First-principles data

DFT (r2SCAN) run on orthorhombic Ni4Si4Zr3 [Immm] finished: electronic density of states at the Fermi level N(EF) = 0.20 per eV per atom
DFT (r2SCAN) run on orthorhombic CaMg2Pt [Cmcm] finished: electronic density of states at the Fermi level N(EF) = 0.55 per eV per atom